DFT results

HSE06 hybrid DFT predicts that AgCsS₃ in No. 15 (+2% biaxial strain in the (001) plane, other dimensions held) has an electron effective mass m* of 0.59 m₀.
r2SCAN meta-GGA gives Ba₁₀N₅ClF₄ in No. 166 an electron effective mass m* of 0.80 m₀.
r²SCAN+U predicts that AcMoP₂O₈ in No. 147 has an electron effective mass m* of 8.00 m₀.
r2SCAN meta-GGA predicts that BiLa₂H₂I in No. 164 has an electron effective mass m* of 0.47 m₀.
r²SCAN+rVV10 gives ZnRb₂P₂Se₆ in No. 2 an electron effective mass m* of 0.90 m₀.
HSE06 hybrid DFT predicts that PdCsBr₃ in No. 15 has an electron effective mass m* of 0.84 m₀.
r2SCAN meta-GGA gives ZrSc₃Ag₃Se₈ in No. 166 an electron effective mass m* of 1.00 m₀.
r²SCAN+rVV10 predicts that PdSiSe3 in C2/m has an electron effective mass m* of 0.44 m₀.